Compound; Symmetry; Functional; Result
Cd3Se2Te; C2; DFT (r2SCAN); "unit-cell volume 330.1 Å³; number of atoms in the cell 12; volume per atom 27.51 Å³"
zinc-blende CdSe; F-43m; DFT (r2SCAN); "unit-cell volume 230.7 Å³; number of formula units Z 4"
Ga2Mo2Ti; P4/mbm; DFT (r2SCAN); "unit-cell volume 153.1 Å³; number of formula units Z 2; volume per atom 15.31 Å³"
Hf4CN3; Pm-3m; DFT (PBEsol); "unit-cell volume (8 atoms) 92.67 Å³; volume per atom 11.58 Å³"